Computed values

compound	space group	theory	remark	net moment [μB/formula unit]
hexagonal Co₂CuAl intermetallic	P-6m2, hexagonal	WC	another spin order may be lower	2.28